Calculated properties

* Cs2TaNbO6 in R3m: PET-OMAD-S (machine-learned potential) volume of the unit cell (hexagonal axes) 433.0 Å³, number of atoms in the cell 30, volume per atom 14.43 Å³
* Zr₂TiN₃ in P2/m, no. 10: PBEsol volume of the unit cell 132.6 Å³, number of formula units Z 2
* Zn2GaPN4 in I-4: HSEsol volume of the unit cell 166.3 Å³, number of atoms in the cell 16
* CsKZrCl₆ in P-31c, no. 163: r2SCAN+rVV10 volume of the unit cell (18 atoms) 639.5 Å³
* Rb2ScSbSe4 in P2/m: r2SCAN volume of the unit cell (Z = 1) 234.9 Å³, volume per atom 29.36 Å³
* CdTe in Cmc2₁, no. 36: bond-order (force field) volume of the unit cell (Z = 4) 272.7 Å³, volume per atom 34.09 Å³
* C₇H₈Se in P2₁, no. 4: r2SCAN+D3(BJ)+SOC volume of the unit cell 338.8 Å³, number of atoms in the cell 32
* Cd₂SnO₄ in C2/m, no. 12: r2SCAN volume of the unit cell 186.8 Å³, number of formula units Z 2, volume per atom 13.34 Å³
* ordered Cd₀.₅Hg₀.₅S in Pmn2₁, no. 31: r2SCAN volume of the unit cell (8 atoms) 206.6 Å³, volume per atom 25.82 Å³
* Ag₂CdSiTeSe₃ in Cm, no. 8: r2SCAN+rVV10 volume of the unit cell 424.6 Å³, number of formula units Z 2
* K₂HfI₆ in P-3, no. 147: rev-vdW-DF2 volume of the unit cell (Z = 1) 369.7 Å³
* URuGa₅ in P4/mmm, no. 123: PET-OMat-S (machine-learned potential) volume of the unit cell (7 atoms) 128.1 Å³